We ran PBE+SOC on hcp Cd (P63/mmc) and found that its computed band gap E_g is 0.0 eV. When Cd (P63/mmc) is measured, the band gap is 0 eV (a metal, no gap).
When monoclinic NaNiFeO3 (P21/m) is calculated with r2SCAN, the density is 5.12 g cm⁻³, the energy above the convex hull of competing phases is 35 meV/atom and the atomization energy per atom is 4.70 eV/atom.
When tetragonal AgZn2InTe4 (I-4) is calculated with r2SCAN+rVV10, the computed band gap E_g is 0.9 eV.
We ran r2SCAN on rhombohedral La2SF4 (R-3m) and found that its ΔE_f is -4.1 eV/atom.
When BaSrTi2N4 (P4mm) is calculated with r2SCAN, the magnetization M is 0.0 μB/atom.
When ilmenite-type ZnGeO3 (R-3) (uniaxial strain ∥ [1-100]: -1%) is calculated with PBE (remark: doubtful), the hole effective mass (harmonic mean over directions) is 2.041 m_0.
We ran rSCAN on hexagonal ordered Pt2Ge0.5Sn0.5 (P-6m2) and found that its ΔE_f is -0.3 eV/atom.
When trigonal NaSiC2 (P-3m1) (gap: HSE06, wavelength: 589, thickness: 500) is calculated with r2SCAN with independent particles and HSE06's gap, where absorption reaches 1 per μm, the E(α = 1 μm⁻¹) is 1.94 eV.